Computed values

1. La2Fe2I (P63/mmc): GGA-PBE net moment per formula unit 2.06 μB